Computed values

| formula | symmetry | theory | remark | result |
|---|---|---|---|---|
| IrNiScY | F4̄3m, no. 216 | DFT-PBEsol | - | unit cell volume 279.1 Å³; number of formula units Z 4 |
| Al₂SeTe | P3̄m1, no. 164 | rev-vdW-DF2 | - | unit cell volume 226.7 Å³; number of formula units Z 2 |
| CoTaTi | P3m1, no. 156 | DFT-PBE | - | unit cell volume (3 atoms) 45.33 Å³; volume per atom 15.11 Å³ |
| O₆RuSnSr₂ | P4/mmm, no. 123 | DFT-PBE | not the ground state | unit cell volume 132.2 Å³; number of atoms in the cell 10 |
| AgGa₃Ir₄ | P4/mmm, no. 123 | DFT-r2SCAN | - | unit cell volume 114.8 Å³; number of formula units Z 1 |
| Pt2AgGa2 | P-3m1 | r²SCAN-L | - | unit cell volume (Z = 1) 87.67 Å³; volume per atom 17.53 Å³ |
| HSnTi₃ | Pm3̄m, no. 221 | MACE-MPA-0 (machine-learned potential) | - | unit cell volume (5 atoms) 72.00 Å³ |
| Cu₂GeMnSe₃Te | Cm, no. 8 | DFT-HSE06 | - | unit cell volume 385.1 Å³; number of formula units Z 2 |
| NbMo2Si6 | C222 | DFT-HSE06 | - | unit cell volume (Z = 2) 244.2 Å³; volume per atom 13.57 Å³ |
| cubic BaF₂ | - | BLYP+D3 | - | unit cell volume (12 atoms) 245.1 Å³ |
| In₂O₃ | Pbcn, no. 60 | PET-OMAD-S (machine-learned potential) | - | unit cell volume 247.5 Å³; number of formula units Z 4 |
| 2H-S₂Ta | P6₃/mmc, no. 194 | PBE+D3(BJ) | - | unit cell volume 113.5 Å³; number of atoms in the cell 6 |
| Sr3InGeN2 | P21/m | r²SCAN+rVV10 | - | unit cell volume (Z = 2) 329.6 Å³ |
| PaRb₃S₈Sc₃ | R3̄m, no. 166 | r²SCAN+rVV10 | - | unit cell volume (hexagonal axes) 1181 Å³; number of formula units Z 3 |
| Pd9Zn2Sb | P4/mmm | DFT-r2SCAN | - | unit cell volume 181.2 Å³; number of atoms in the cell 12 |
| Al₃Pd₅ | Cmmm, no. 65 | DFT-PBEsol | - | unit cell volume (Z = 2) 226.2 Å³; volume per atom 14.14 Å³ |